Computed values

Task: estimate the SevenNet-l3i5 (machine-learned potential) result for cubic LuCu2Y [#225].
Answer: unit cell volume (16 atoms) 323.6 Å³

Q: What does r2SCAN meta-GGA give for tetragonal HgCoS4C4N4 [#82]?
A: The cell volume is 565.3 Å³ and the number of atoms in the cell is 28.

Q: What does r2SCAN+rVV10 give for C13H10FNO [P21]?
A: The unit cell volume is 480.0 Å³ and the number of formula units Z is 2.

Q: What does r2SCAN meta-GGA give for LaPtSn3 [I4mm]?
A: The volume of the conventional unit cell is 258.0 Å³ and the number of formula units Z is 2.

Task: estimate the MS2 result for cubic NdB6 [#221].
Answer: cell volume V (Z = 1) 69.44 Å³

Q: What does TM give for NaRhSe2 [R-3m]?
A: The unit cell volume (hexagonal axes, Z = 3) is 239.6 Å³.

Q: What does r2SCAN meta-GGA give for LiBaLuS3 [Cmcm]?
A: The unit cell volume (24 atoms) is 549.4 Å³.

Q: What does PET-MAD-S 1.6 (machine-learned potential) give for KSrRhF6 [P312]?
A: The unit cell volume (9 atoms) is 149.3 Å³.

Task: estimate the rVV10 result for Ti2Ag2Cu2InAl [P-4m2].
Answer: unit cell volume (8 atoms) 131.0 Å³

Task: estimate the SevenNet-l3i5 (machine-learned potential) result for rhombohedral TiSrO3 [#160].
Answer: unit cell volume (hexagonal axes, 15 atoms) 185.6 Å³ and volume per atom 12.37 Å³

Task: estimate the r2SCAN meta-GGA result for monoclinic Ce2LiRb3O6 [#12].
Answer: volume of the unit cell (24 atoms) 417.8 Å³

Task: estimate the r2SCAN meta-GGA result for Tl5PbBi2 [Pbam].
Answer: cell volume V (16 atoms) 499.5 Å³

Q: What does r2SCAN meta-GGA give for orthorhombic PtDySi [#62]?
A: The unit cell volume (12 atoms) is 222.1 Å³.

Task: estimate the r2SCAN+rVV10 result for KCa3GaAl2Ge3O14 [Cm].
Answer: cell volume 644.2 Å³, number of formula units Z 2 and volume per atom 13.42 Å³

Q: What does PET-OMat-S (machine-learned potential) give for tetragonal Zn3Mg4O7 [#139]?
A: The unit cell volume is 277.1 Å³ and the number of atoms in the cell is 28.

Q: What does DFT-LDA give for NiAs-type ScTe?
A: The conventional cell volume (4 atoms) is 96.00 Å³.

Task: estimate the GFN1-xTB (tight binding) result for orthorhombic V2TiC3 [#71].
Answer: cell volume 106.5 Å³, number of formula units Z 2 and volume per atom 8.873 Å³

Task: estimate the r2SCAN meta-GGA result for Nb2OF4 [Im-3m].
Answer: unit cell volume 527.9 Å³, number of formula units Z 6 and volume per atom 12.57 Å³

Q: What does SevenNet-0 (machine-learned potential) give for rhombohedral AlLiO2 [#166]?
A: The cell volume (hexagonal axes) is 120.4 Å³ and the number of formula units Z is 3.

Q: What does PBE+D3(BJ) give for trigonal ZrWS3Se [#156]?
A: The unit cell volume (6 atoms) is 119.8 Å³ and the volume per atom is 19.96 Å³.

Q: What does SevenNet-l3i5 (machine-learned potential) give for orthorhombic SnSi2 [#44]?
A: The cell volume V is 304.0 Å³ and the number of formula units Z is 4.

Task: estimate the MACE-MPA-0 (machine-learned potential) result for monoclinic Ni2Co3Si10 [#12].
Answer: volume of the unit cell (30 atoms) 393.1 Å³ and volume per atom 13.10 Å³

Task: estimate the SevenNet-0 (machine-learned potential) result for ZnRuPBi [R3m].
Answer: unit-cell volume (hexagonal axes, 12 atoms) 264.3 Å³

Q: What does LAK give for Pb2NbTiO6 [P4mm]?
A: The unit cell volume is 134.3 Å³ and the number of atoms in the cell is 10.

Task: estimate the r2SCAN+D4 result for cubic PtLaAs [#216].
Answer: volume of the unit cell (Z = 4) 288.5 Å³

Q: What does PET-OMAD-S (machine-learned potential) give for rhombohedral WMoCa6O12 [#148]?
A: The unit cell volume (hexagonal axes, 60 atoms) is 818.7 Å³.

Q: What does r2SCAN+rVV10 give for tetragonal InNi5P [#123]?
A: The volume of the unit cell (Z = 1) is 84.08 Å³.

Task: estimate the DFT (PBE) result for tetragonal SnO2 [#137] (remark: doubtful).
Answer: unit-cell volume 70.60 Å³ and number of formula units Z 2

Q: What does PBE0 give for hcp Y [#194]?
A: The unit cell volume is 67.90 Å³, the number of atoms in the cell is 2 and the volume per atom is 33.95 Å³.

Q: What does r2SCAN meta-GGA give for hexagonal Ni2BiNaTe2 [#194]?
A: The cell volume (12 atoms) is 269.9 Å³.

Task: estimate the r2SCAN meta-GGA result for BeCdSn2As4 [I-4].
Answer: unit cell volume (16 atoms) 402.1 Å³ and volume per atom 25.13 Å³

Task: estimate the DFT (PBE) result for CuBr2 [P21/c].
Answer: cell volume (6 atoms) 148.6 Å³